Calculated properties

Q: What does LDA give for orthorhombic B4Nb3Re2Ti (Amm2, no. 38)?
A: The unit cell volume (20 atoms) is 227.8 Å³.

Q: What does HSE06 give for orthorhombic Ba2NaO3 (Immm, no. 71)?
A: The conventional cell volume (Z = 2) is 221.5 Å³.

Q: What does PBE0 give for orthorhombic O21Pb4Se6V2 (Fdd2, no. 43)?
A: The volume of the unit cell (Z = 8) is 4237 Å³ and the volume per atom is 16.05 Å³.

Q: What does HSE06 give for tetragonal Au2HfTi (P4mm, no. 99)?
A: The cell volume is 72.25 Å³ and the number of formula units Z is 1.

Task: estimate the r2SCAN result for Y2MoO5 (Pnma).
Answer: unit cell volume 444.2 Å³ and number of atoms in the cell 32

Q: What does r2SCAN+rVV10 give for monoclinic CeMgNa2Se4 (P2/m, no. 10)?
A: The unit-cell volume is 195.4 Å³, the number of formula units Z is 1 and the volume per atom is 24.43 Å³.

Q: What does HSE06 give for rutile tin dioxide?
A: The conventional cell volume is 72.12 Å³ and the number of atoms in the cell is 6.

Task: estimate the PBE result for tetragonal O6SnSr2Ti (P4/mmm, no. 123).
Answer: unit cell volume (Z = 1) 130.9 Å³

Task: estimate the SevenNet-0 (machine-learned potential) result for tetragonal CaGePdSi2 (I4mm, no. 107).
Answer: conventional cell volume 189.7 Å³, number of formula units Z 2 and volume per atom 18.97 Å³

Task: estimate the PBEsol result for Sn3Si7 (R3m).
Answer: unit cell volume (hexagonal axes) 720.1 Å³ and number of atoms in the cell 30

Task: estimate the PET-OMat-S (machine-learned potential) result for trigonal BHfW (P3m1, no. 156).
Answer: unit cell volume 44.51 Å³, number of atoms in the cell 3 and volume per atom 14.84 Å³

Task: estimate the HSEsol result for cubic ordered Sr0.25Ca0.75S (Pm-3m, no. 221).
Answer: unit cell volume 189.1 Å³ and number of atoms in the cell 8

Q: What does r2SCAN give for Sc5AsS4 (Immm)?
A: The conventional cell volume is 365.0 Å³ and the number of atoms in the cell is 20.

Q: What does r2SCAN+rVV10 give for YScSe3 (C2/m)?
A: The unit cell volume (Z = 4) is 517.2 Å³.

Q: What does r2SCAN give for monoclinic LiLu2O6Os (P21/c, no. 14)?
A: The cell volume V is 220.6 Å³ and the number of formula units Z is 2.

Q: What does PBEsol give for tetragonal CdS3Zn2 (I-4m2, no. 119)?
A: The volume of the conventional unit cell (Z = 2) is 251.5 Å³ and the volume per atom is 20.96 Å³.

Q: What does mBEEF give for YCo2SiP (I4mm)?
A: The volume of the conventional unit cell (10 atoms) is 139.2 Å³.

Q: What does PBE give for monoclinic LaPS (P21/m, no. 11)?
A: The volume of the unit cell (Z = 4) is 279.6 Å³.

Q: What does PBEsol give for Ir2Cu (P4/mmm)?
A: The unit-cell volume is 44.95 Å³ and the number of formula units Z is 1.

Q: What does LDA give for orthorhombic BrCs4FH2 (Pmmm, no. 47)?
A: The cell volume V is 258.4 Å³ and the number of atoms in the cell is 8.

Task: estimate the r2SCAN result for hexagonal As3Sc4Se (P-6m2, no. 187).
Answer: volume of the unit cell (Z = 1) 166.0 Å³ and volume per atom 20.75 Å³

Q: What does r2SCAN give for hexagonal CuNiP2Sr2 (P-6m2, no. 187)?
A: The volume of the conventional unit cell is 121.5 Å³, the number of formula units Z is 1 and the volume per atom is 20.25 Å³.

Q: What does MACE-MPA-0 (machine-learned potential) give for trigonal silicon carbide (P3m1, no. 156) (remark: doubtful: it relaxed to a cell whose proportions differ from the given one's by over 8%)?
A: The unit-cell volume (Z = 4) is 84.80 Å³.

Task: estimate the PBEsol result for monoclinic CdCuMgPbTe4 (P2/m, no. 10).
Answer: unit cell volume (8 atoms) 218.6 Å³